Calculated properties

Q: What does r2SCAN give for rhombohedral EuP₂Pa (R-3m, rhombohedral)?
A: The mean interband ε2 from 800 to 2500 nm is 16.

Q: What does r2SCAN give for Mg2RuIrSn4 (Amm2)?
A: The mean interband ε2 from 800 to 2500 nm is 25.

Q: What does r2SCAN give for orthorhombic BaCuSi₃Sr (Fmmm, orthorhombic)?
A: The mean interband ε2 from 800 to 2500 nm is 13.

Task: estimate the r2SCAN result for orthorhombic AgIn₃Sc₂ (Pmm2, orthorhombic).
Answer: mean interband ε2 from 800 to 2500 nm 31

Task: estimate the r²SCAN+rVV10 result for rhombohedral CaSb₂Zr (R3m, rhombohedral).
Answer: mean interband ε2 from 800 to 2500 nm 17

Q: What does r2SCAN give for Pt9CuGa2 (P4/mmm)?
A: The mean interband ε2 from 800 to 2500 nm is 40.

Q: What does r2SCAN give for Sr3Ga3Al2 (Cmcm)?
A: The mean interband ε2 from 800 to 2500 nm is 23.

Task: estimate the r2SCAN result for orthorhombic Al₂BaGeLa (Cmcm, orthorhombic).
Answer: mean interband ε2 from 800 to 2500 nm 19

Q: What does r2SCAN give for tetragonal AlCSnY₂ (P4/mmm, tetragonal)?
A: The mean interband ε2 from 800 to 2500 nm is 20.

Task: estimate the r2SCAN result for ScIrSb (Pnma).
Answer: mean interband ε2 from 800 to 2500 nm 24

Q: What does r2SCAN give for monoclinic AuPd₆Sb₂ (C2/m, monoclinic)?
A: The mean interband ε2 from 800 to 2500 nm is 35.

Task: estimate the r2SCAN result for SrAgAl2 (Cmcm).
Answer: mean interband ε2 from 800 to 2500 nm 26

Task: estimate the r2SCAN result for tetragonal BaCa₂NiSr (P4/mmm, tetragonal).
Answer: mean interband ε2 from 800 to 2500 nm 28

Q: What does r²SCAN+rVV10 give for monoclinic LaSb₃ (C2/m, monoclinic)?
A: The mean interband ε2 from 800 to 2500 nm is 28.

Q: What does r2SCAN give for tetragonal Co₅Zn₄ (I4/mmm, tetragonal)?
A: The mean interband ε2 from 800 to 2500 nm is 29.

Q: What does r2SCAN give for monoclinic AsGaS₂Y₄ (P2/m, monoclinic)?
A: The mean interband ε2 from 800 to 2500 nm is 20.

Task: estimate the r2SCAN result for Yb2Cu4As3 (P-62m).
Answer: mean interband ε2 from 800 to 2500 nm 14

Task: estimate the r2SCAN result for V2CuGa (P4/mmm).
Answer: mean interband ε2 from 800 to 2500 nm 21

Task: estimate the r2SCAN result for trigonal Cu₄GaPd (P-3m1, trigonal).
Answer: mean interband ε2 from 800 to 2500 nm 24

Task: estimate the r2SCAN result for orthorhombic Ni₄Pd (Immm, orthorhombic).
Answer: mean interband ε2 from 800 to 2500 nm 39

Q: What does r2SCAN give for tetragonal Pd₅ZnZr (P4/mmm, tetragonal)?
A: The mean interband ε2 from 800 to 2500 nm is 15.

Task: estimate the r2SCAN result for tetragonal InSn₄Sr₂Zn₃ (P-4m2, tetragonal).
Answer: mean interband ε2 from 800 to 2500 nm 15

Q: What does r2SCAN give for ScZrMnCo3 (R3m)?
A: The mean interband ε2 from 800 to 2500 nm is 44.

Task: estimate the r2SCAN result for Pt3CuGa (C2/c).
Answer: mean interband ε2 from 800 to 2500 nm 38